compound; space group; method; result; experiment
Hf5NbC3; P31m; PBEsol+DMFT; Sommerfeld coefficient γ 17.442 mJ/(mol K²); -
antiperovskite Ti3AlC; -; DFT (PBEsol); "mean linear thermal expansivity at 300 K 6.148 ×10⁻⁶ K⁻¹; mode-averaged Grüneisen parameter at T = 300 K 1.244; heat capacity at 300 K under constant pressure 103.90 J/(mol K); 298.15 K entropy 107.90 J/(mol K)"; -
Pt2ZnAl; P4/mmm; r2SCAN meta-GGA; "energy above the convex hull 16 meV/atom; cohesive energy Ec 4.97 eV per atom; electronic density of states at the Fermi level N(EF) 0.22 per eV per atom; bare electronic specific heat coefficient γ 2.04 mJ/(mol K²); D_calc 14.05 g cm⁻³; formation energy with SOC -0.829 eV per atom"; -
molybdenum diboride (MoB2); Pmmn; PBEsol+DMFT; Sommerfeld coefficient γ 1.428 mJ/(mol K²); MoB2 (phase not stated): Sommerfeld coefficient = 3.39 mJ/(mol K²)
ZrRhAu; I4mm; r2SCAN meta-GGA; "energy above the convex hull 40 meV/atom; cohesive energy Ec 5.57 eV per atom; electronic density of states at the Fermi level N(EF) 0.69 per eV per atom; bare electronic specific heat coefficient γ 4.86 mJ/(mol K²); D_calc 12.31 g cm⁻³; formation energy with SOC -0.737 eV per atom"; -
MgZrZn2; P4/mmm; r2SCAN meta-GGA; "energy above the convex hull 36 meV/atom; cohesive energy Ec 2.83 eV per atom; electronic density of states at the Fermi level N(EF) 0.38 per eV per atom; bare electronic specific heat coefficient γ 3.56 mJ/(mol K²); D_calc 5.74 g cm⁻³"; -
Mn5As; Cmmm; r2SCAN meta-GGA; "energy above the convex hull 80 meV/atom; cohesive energy Ec 3.27 eV per atom; electronic density of states at the Fermi level N(EF) 0.55 per eV per atom; bare electronic specific heat coefficient γ 7.80 mJ/(mol K²); D_calc 6.73 g cm⁻³"; -
Y3CuGeSe7; P63; r2SCAN meta-GGA; "heat capacity at constant volume (50 K) 109 J/(mol K); heat capacity at constant volume (100 K) 209 J/(mol K); heat capacity at constant volume (200 K) 270 J/(mol K); heat capacity at constant volume (298 K) 286 J/(mol K); heat capacity at constant volume (600 K) 295 J/(mol K); heat capacity at constant volume (1000 K) 298 J/(mol K)"; -
SrAl2Se2S2; Cccm; r²SCAN+rVV10; "heat capacity at constant volume (50 K) 46.2 J/(mol K); heat capacity at constant volume (100 K) 93.1 J/(mol K); heat capacity at constant volume (200 K) 138.6 J/(mol K); heat capacity at constant volume (298 K) 155.4 J/(mol K); heat capacity at constant volume (600 K) 169.4 J/(mol K); heat capacity at constant volume (1000 K) 172.9 J/(mol K)"; -
Sr2AlSiO6; Fm-3m; r²SCAN, harmonic, at constant volume; molar heat capacity at constant volume at 298 K (harmonic, r²SCAN) 187 J/(mol K); -
BaB2C2; P4/mbm; r2SCAN meta-GGA; "energy above the convex hull 32 meV/atom; cohesive energy Ec 6.23 eV per atom; electronic density of states at the Fermi level N(EF) 0.04 per eV per atom; bare electronic specific heat coefficient γ 0.50 mJ/(mol K²); D_calc 4.57 g cm⁻³"; -
ZrCo3Si2; P6/mmm; PBEsol+DMFT; Sommerfeld coefficient γ 8.514 mJ/(mol K²); -
B2 cobalt monoaluminide (CoAl); Pm-3m; DFT (PBEsol); "mean linear thermal expansivity at 300 K 9.184 ×10⁻⁶ K⁻¹; mode-averaged Grüneisen parameter at T = 300 K 1.675; heat capacity at 300 K under constant pressure 43.90 J/(mol K); 298.15 K entropy 41.92 J/(mol K)"; standard entropy = 54.4 J/(mol K) (cubic, 298 K)
MgPt4P6; C2/c; r2SCAN meta-GGA; "energy above the convex hull 35 meV/atom; cohesive energy Ec 4.85 eV per atom; electronic density of states at the Fermi level N(EF) 0.08 per eV per atom; bare electronic specific heat coefficient γ 2.1 mJ/(mol K²); D_calc 8.94 g cm⁻³; formation energy with SOC -0.769 eV per atom"; -
Ti3RhAl2N; Fd-3m; r2SCAN meta-GGA; "energy above the convex hull 0.0 meV/atom; cohesive energy Ec 5.64 eV per atom; electronic density of states at the Fermi level N(EF) 0.55 per eV per atom; bare electronic specific heat coefficient γ 9.10 mJ/(mol K²); D_calc 5.54 g cm⁻³"; -
Y5Cu4Al; P4/mmm; r2SCAN meta-GGA; "energy above the convex hull 28 meV/atom; cohesive energy Ec 4.24 eV per atom; electronic density of states at the Fermi level N(EF) 0.63 per eV per atom; bare electronic specific heat coefficient γ 14.8 mJ/(mol K²); D_calc 5.65 g cm⁻³"; -